DFT results

IrMnCsH6 (P21/c) by r2SCAN → cell volume per atom 14.4 Å^3/atom
CaHfB2O6 (R-3) by HSE06 → E_f -3.08 eV atom⁻¹